First-principles data

Calculations on the orthorhombic Ru2Si(010)/cubic TiNiSn(110) interface with r²SCAN+rVV10 (remark: this method failed a lab check: work of separation) yield an ideal work of separation of 4.14 J/m^2.
Calculations on the cubic MnSe(100)/cubic UN2(110) interface with r²SCAN+rVV10 yield an ideal work of separation of 1.55 J/m^2, a shortest nearest-neighbor distance across the interface of 2.04 angstrom and an interface dipole (ID) of 1.16 eV.
Calculations on the orthorhombic NiGe(001)/hexagonal WC(10-10) interface with r²SCAN+rVV10 yield an ideal work of separation of 2.98 J/m^2, a shortest nearest-neighbor distance across the interface of 1.94 angstrom and a CPD of -0.929 eV.
With r²SCAN+rVV10, we obtain for the cubic TbZn(111)/rhombohedral Bi(0001) interface an ideal work of separation of 1.85 J/m^2, a shortest nearest-neighbor distance across the interface of 3.03 angstrom and a CPD of -1.37 eV.
With r²SCAN+rVV10, we obtain for the cubic KTaO3(100)/cubic SrTiO3(100) interface an ideal work of separation of 1.16 J/m^2, a shortest nearest-neighbor distance across the interface of 2.03 angstrom and an interface dipole (ID) of -2.65 eV.
With r²SCAN+rVV10, we obtain for I41/a BaMoO4(112) on Pnma Sb2S3(101), fit 3 an ideal work of separation of 0.404 J/m^2, a shortest nearest-neighbor distance across the interface of 2.04 angstrom and an interface dipole (ID) of -0.489 eV.
With r²SCAN+rVV10, we obtain for the orthorhombic CaTiO3(100)/orthorhombic CsS(101) interface an ideal work of separation of 0.681 J/m^2, a shortest nearest-neighbor distance across the interface of 2.91 angstrom and an interface dipole (ID) of 3.14 eV.
With r²SCAN+rVV10, we obtain for the cubic ScAl3(100)/trigonal SrMg2Sb2(0001) interface (remark: this method failed a lab check: work of separation) an ideal work of separation of 1.23 J/m^2.
With r²SCAN+rVV10, we obtain for the cubic Fe(100)/cubic PdAs2(100) interface an ideal work of separation of 2.61 J/m^2, a shortest nearest-neighbor distance across the interface of 2.37 angstrom and a CPD of -1.25 eV.
Calculations on the cubic ScAl3(110)/rhombohedral RbDyS2(10-14) interface with r²SCAN+rVV10 (remark: this method failed a lab check: work of separation) yield an ideal work of separation of 0.971 J/m^2.
Calculations on the cubic RbCl(110)/hexagonal CdS(11-20) interface with r²SCAN+rVV10 yield an ideal work of separation of 0.323 J/m^2, a shortest nearest-neighbor distance across the interface of 2.58 angstrom and an interface dipole (ID) of -1.48 eV.
Calculations on the InSe(0001) (P63/mmc)/orthorhombic Pb3O4(100) interface, fit 2 with r²SCAN+rVV10 yield an ideal work of separation of 0.272 J/m^2, a shortest nearest-neighbor distance across the interface of 3.03 angstrom and an interface dipole (ID) of 0.00511 eV.
Calculations on the cubic ThN(100)/monoclinic Zn2V2O7(110) interface with r²SCAN+rVV10 (remark: this method failed a lab check: work of separation) yield an ideal work of separation of 2.48 J/m^2.
Calculations on the tetragonal Nb3Si2(100)/hexagonal WC(11-20) interface with r²SCAN+rVV10 yield an ideal work of separation of 4.37 J/m^2, a shortest nearest-neighbor distance across the interface of 2.02 angstrom and a CPD of -1.38 eV.
Calculations on Pm-3m HoHg(100) on P63/mmc Ru(10-11), fit 2 with r²SCAN+rVV10 yield an ideal work of separation of 4.25 J/m^2, a shortest nearest-neighbor distance across the interface of 2.60 angstrom and a CPD of -1.67 eV.
Calculations on the cubic Al(111)/tetragonal Li2CN2(101) interface, fit 2 with r²SCAN+rVV10 (remark: this method failed a lab check: work of separation) yield an ideal work of separation of 0.447 J/m^2.